Simulation summary

* RbAu4In6 (space group P-6m2): r²SCAN unit cell volume (Z = 1) 259.6 Å³, volume per atom 23.60 Å³
* Mg4SSe2Te (space group P-4m2): PET-OMAD-S (machine-learned potential) conventional cell volume 214.3 Å³, number of formula units Z 1
* PrOsSi (space group I4_1md): r²SCAN conventional cell volume 255.5 Å³, number of atoms in the cell 12
* TiNi2Al (space group Fm-3m): optB88-vdW conventional cell volume (16 atoms) 203.9 Å³
* NbAu4 (space group Fmmm): SevenNet-0 (machine-learned potential) (remark: doubtful: it relaxed to a cell whose proportions differ from the given one's by over 8%) unit cell volume (Z = 4) 364.1 Å³, volume per atom 18.21 Å³
* Ta6WPd (space group I4/mmm): GGA-PBEsol volume of the unit cell (Z = 2) 271.7 Å³
* BaPtP (space group P-6m2): GGA-PBEsol unit cell volume (3 atoms) 70.41 Å³, volume per atom 23.47 Å³
* strontium nitride bromide (space group R-3m): GGA-PBEsol cell volume V (hexagonal axes) 286.5 Å³, number of atoms in the cell 12